Within PBEsol, Hf₂CSe MAX phase is found to have a volume of the conventional unit cell (Z = 2) of 123.5 Å³.
Within r2SCAN+U, Ni₂VO₃(AsO₄) [Cc, monoclinic] is found to have a unit cell volume (Z = 4) of 568.5 Å³.